First-principles data

crystal; space group; functional; remark; result; observed
RhHf4N2; Cmcm; r2SCAN meta-GGA; -; "convex hull distance ΔE_hull 26 meV per atom; atomization energy per atom 7.19 eV per atom; Fermi-level density of states 0.39 per eV per atom; bare Sommerfeld coefficient 6.37 mJ/(mol K²); crystallographic density D_x 13.4 g cm⁻³; formation energy per atom including spin-orbit coupling -1.405 eV per atom"; -
AgIrBaGe; P4/nmm; r2SCAN meta-GGA; -; "convex hull distance ΔE_hull 63 meV per atom; atomization energy per atom 4.46 eV per atom; Fermi-level density of states 0.42 per eV per atom; bare Sommerfeld coefficient 3.96 mJ/(mol K²); crystallographic density D_x 8.51 g cm⁻³; formation energy per atom including spin-orbit coupling -0.471 eV per atom"; -
Na3EuC3O9; Ama2; r2SCAN meta-GGA; -; "phonon entropy S_ph(50 K) 24 J/(mol K); phonon entropy S_ph(100 K) 93 J/(mol K); phonon entropy S_ph(200 K) 222 J/(mol K); phonon entropy S_ph(298 K) 320 J/(mol K); phonon entropy S_ph(600 K) 531 J/(mol K); phonon entropy S_ph(1000 K) 714 J/(mol K)"; -
Pd2SrBa4; Ima2; r2SCAN meta-GGA; -; "convex hull distance ΔE_hull 74 meV per atom; atomization energy per atom 2.92 eV per atom; Fermi-level density of states 0.67 per eV per atom; bare Sommerfeld coefficient 11.06 mJ/(mol K²); crystallographic density D_x 4.44 g cm⁻³"; -
Al2AuPt9; P4/mmm; r2SCAN meta-GGA; -; "convex hull distance ΔE_hull 38 meV per atom; atomization energy per atom 5.60 eV per atom; Fermi-level density of states 0.88 per eV per atom; bare Sommerfeld coefficient 24.8 mJ/(mol K²); crystallographic density D_x 18.4 g cm⁻³; formation energy per atom including spin-orbit coupling -0.436 eV per atom"; -
Fe3Y2Si; P6_3/mmc; PBEsol+DMFT; -; γ 121.68 mJ/(mol K²); -
Al4PdRu3; Im-3m; PET-OMAD-S (machine-learned potential); -; "mean linear thermal expansivity at room temperature 8.723 ×10⁻⁶ K⁻¹; overall Grueneisen parameter (T = 300 K) 1.838; C_p at room temperature 180.00 J/(mol K); S_298.15 198.40 J/(mol K)"; -
glassy Nb10.9Al9.6Ti6.6Ge6O66.9; -; r2SCAN+rVV10; a learned potential made the glass; "vibrational entropy at 300 K 2.06 k_B per atom; E_ZPE 79.1 meV per atom"; -
2H-molybdenum(IV) selenide (MoSe2); -; r2SCAN+rVV10; -; "V(300 K) 20.82 Å³ per atom; crystal density (300 K) 6.75 g cm⁻³; static-lattice bulk modulus 38 GPa; bulk modulus B at 0 K 37 GPa; bulk modulus B at room temperature 35 GPa; heat capacity C_p at room temperature 68.7 J/(mol K)"; density = 6.9 g/cm³, bulk modulus = 45.7 GPa, heat capacity = 70.6 J/(mol K) (298.15 K)
SnPd3Mn2; C2/m; r2SCAN meta-GGA; -; "convex hull distance ΔE_hull 25 meV per atom; atomization energy per atom 4.18 eV per atom; Fermi-level density of states 0.31 per eV per atom; bare Sommerfeld coefficient 4.38 mJ/(mol K²); crystallographic density D_x 9.56 g cm⁻³; formation energy per atom including spin-orbit coupling -0.504 eV per atom"; -
Sc3CoAl3Sn2; P-62m; PBEsol+DMFT; -; γ 7.479 mJ/(mol K²); -
thallium indium sulfide (TlInS2); R-3m; r2SCAN meta-GGA; -; "constant-volume heat capacity (Cv, 50 K) 42.0 J/(mol K); constant-volume heat capacity (Cv, 100 K) 69.6 J/(mol K); constant-volume heat capacity (Cv, 200 K) 89.6 J/(mol K); constant-volume heat capacity (Cv, 298 K) 94.8 J/(mol K); constant-volume heat capacity (Cv, 600 K) 98.4 J/(mol K); constant-volume heat capacity (Cv, 1000 K) 99.2 J/(mol K)"; -